Simulation summary

ordered YPdCd0.5Hg0.5Ge2 in C222 by PET-OMat-S (machine-learned potential) (remark: doubtful: the cell and its end members may not have kept one structure) → YPdCdGe2–YPdHgGe2 mixing energy (I-4m2 endmembers as reference) 1.060 meV/atom